We ran HSE06 + SOC on electron transport in Mg3SeTe2 [Cc] and found that its highest power factor normalised by the relaxation time at 300 K with a Seebeck coefficient of magnitude no less than 100 microvolts per K is 1.8 ×10¹⁰ W/(m K² s) and its highest power factor normalised by the relaxation time at 600 K with a Seebeck coefficient of magnitude no less than 100 microvolts per K is 12 ×10¹⁰ W/(m K² s).
When electron transport in RbSb2Se4 [P-1] is calculated with r2SCAN + SOC (remark: The undoped crystal's own electrons and holes change the coefficient by 10 μV/K or more up to 10¹⁸ per cm³ at 900 K, and the second set's often at heavier doping and lower temperature too. Those values hang on the gap, and on giving electrons and holes the same relaxation time. r2SCAN usually makes a gap too narrow. HSE06 gives these bands a gap of 1.56 eV), the largest ratio of power factor to scattering time at 300 K is 9.9 ×10¹⁰ W/(m K² s), the largest ratio of power factor to scattering time at 600 K is 23 ×10¹⁰ W/(m K² s) and the largest ratio of power factor to scattering time at 900 K is 33 ×10¹⁰ W/(m K² s).